DFT results

DFT-r2SCAN run on Sr3Ga3Ge2TaO14 [P321] finished: heat of formation = -2.59 eV atom⁻¹
DFT-PBEsol run on Cd₂Be₄S₃Se₃ [P3m1, trigonal] finished: heat of formation = -0.74 eV atom⁻¹